When CdCu2GeTeSe3 [Cm] (on the lattice of MgCu2GeTeSe3) is calculated with PBEsol (remark: without LO-TO splitting), the top optical phonon is 257 cm-1.
We ran r2SCAN+rVV10 on monoclinic PaBa2Na3S6 [C2/m] and found that its electron mass (at 4° from a) is 23 m_e and its electron mass (along b) is 39 m_e.
As measured, Ge (Fd-3m) has a = 5.657 Å (single crystal, p-type, net acceptors 3e16 cm-3). When diamond-cubic Ge [Fd-3m] is calculated with LDA, the lattice constant a is 5.622 Å.
When orthorhombic Pd5Mn2V [Pbam] is calculated with r2SCAN, the states at the Fermi level per eV per atom of its element (V 3d) is 1.79, the states at the Fermi level per eV per atom of its element (Mn 3d) is 0.29 and the states at the Fermi level per eV per atom of its element (Pd 4d) is 0.30.
When lithium substituting for magnesium (Li_Mg) in monoclinic MgTeO4 [P2/c] is calculated with r2SCAN with HSE06 band edges (remark: further charges may be stable), the transition level above valence band (0/-1) is 1.35 eV and the transition level below conduction band (0/-1) is 2.26 eV.
We ran r2SCAN on YRuIr2B [P4/mmm] and found that its field gradient Vzz (Y) is -0.95 ×10²¹ V/m², its field gradient's asymmetry (Y) is 0.00 and its field gradient's asymmetry (Ru) is 0.00.
When valence-band holes in tetragonal Pt3DyB [P4mm] is calculated with HSE06, the highest power factor over relaxation time (300 K) is 0.32 ×10¹⁰ W/(m K² s), the highest power factor over relaxation time (600 K) is 0.86 ×10¹⁰ W/(m K² s) and the highest power factor over relaxation time (900 K) is 1.7 ×10¹⁰ W/(m K² s).
When orthorhombic PtCo3 [Pmmn] is calculated with r2SCAN, the reflectance (450 nm) is 68 %, the reflectance (550 nm) is 69 %, the reflectance (633 nm) is 69 % and the reflectance (650 nm) is 68 %.
When hexagonal Sc5Ge3S [P6_3/mcm] is calculated with r2SCAN, the bulk modulus is 94 GPa.
We ran HSE06 on Sr2PuHfO6 [C2/m] and found that its calculated least direct gap is 3.49 eV.
When orthorhombic BeGe2P2 [F222] is calculated with r2SCAN+rVV10, the net moment is 0.00 μB/atom.
When the (111) surface plane of cubic antiperovskite PbSr3O (terminated by Sr3Pb over O) is calculated with r2SCAN+rVV10, the work function is 3.17 eV.
When tetragonal NiLaSr2 [P4mm] is calculated with PBEsol+DMFT, the largest lasting moment of a d shell in the paramagnet is 0.054 μB, the largest instantaneous moment of a d shell is 0.974 μB and the mass enhancement of the quasiparticles is 1.072.
When Co2WGa [P4/mmm] is calculated with r2SCAN, the interband ε2 (3 eV) is 21 and the interband ε2 (5 eV) is 13.
When monoclinic CuBr2·4H2O [P2_1/c] is calculated with r2SCAN+U+rVV10, the mean Bader charge (Cu) is 1.05 e, the mean Bader charge (O) is -1.25 e, the mean Bader charge (H) is 0.64 e and the mean Bader charge (Br) is -0.59 e.
When tetragonal V2CaAs2 [I4/mmm] is calculated with r2SCAN, the unscreened plasma energy of free electrons is 3.05 eV, the least unscreened plasma energy over polarisations is 1.49 eV, the lowest plasmon is 17.32 eV, the sunlight absorbed by an opaque piece is 55 %, the daylight through a 10 nm film is 35 % and the width of hyperbolic range is 0.00 eV.